Simulation summary

At the r2SCAN level, Pb2AlSnS5 (space group Cmc21) shows a calculated band gap of 0.00 eV.
At the DD-RSH-CAM level, Al4SnSiS2 (space group I-4) shows a calculated band gap of 1.32 eV.
According to HSEsol, ZrTa2MoSi2 (space group Cm) has a calculated band gap of 0.00 eV.
According to rev-vdW-DF2, SO3 (sulfur trioxide) (space group P21/c) (uniaxial strain ∥ [001]: -1%) has a calculated band gap of 5.03 eV.
According to HSEsol+SOC, SrSc2O4 (strontium scandate) (space group Cmcm) has a calculated band gap of 4.38 eV.
At the HSE06 level, a random alloy of Cd0.25Mn0.75Se (space group F-43m) shows a calculated band gap of 2.66 eV.
At the HSE06 level, ZnGeAs2 (zinc germanium arsenide) (space group R3m) (with the lattice vectors of ZnSnAs2) shows a calculated band gap of 0.00 eV. As measured, unstrained ZnGeAs2 (I-42d) has a band gap of 1.16 eV (thermal gap, extrapolated to 0 K, conductivity).
According to PBEsol+SOC, HoAl2 (space group Fd-3m) (remark: not the ground state) has a calculated band gap of 0.00 eV.